r2SCAN meta-GGA predicts that Ba4PtCu3 [Pmm2] has a heat of formation of -0.22 eV atom⁻¹. MS-PBEl predicts that the (11-20) surface of SrMgZn2Si2 [P-3m1] (8.4 Å film) has a density of states within about 0.2 eV of the Fermi energy of 0.088 states/eV per atom. r2SCAN shifted to the HSE06 gap gives Ti$_2$PdAgF$_{11}$ [C2/m] a direct absorption onset at α = 1 μm⁻¹ of 2.89 eV, a computed absorption onset energy minus bandgap of 0.01 eV, a direct absorption onset at α = 10 μm⁻¹ of 4.21 eV, an α at 589 nm (direct transitions only) of 0.00 per μm and an ideal PCE at 0.5 μm absorber thickness (direct transitions only) of 4.4 %. GGA-PBEsol gives AlTiN [I$\bar{4}$m2] (remark: without LO-TO splitting) a top zone-centre optical mode of 665 cm^-1. r2SCAN meta-GGA gives Bi$_2$LuY [P4/mmm] a heat of formation of -1.03 eV atom⁻¹. r2SCAN+U gives wolframite-type NbFeO$_4$ (at T = 600 K) a median mean free path of heat carriers of 9.8 nm, a median heat-carrier speed of 3.4 km/s and a median phonon scattering time for heat-carrying modes of 2.6 ps. r2SCAN meta-GGA gives BiRh$_2$BaSb [P2$_1$/m] a cell volume per atom of 24.1 Å3/atom. HSE06 hybrid DFT gives Ti$_5$Te$_6$Se$_2$ [C2/m] a computed bandgap of 0.00 eV.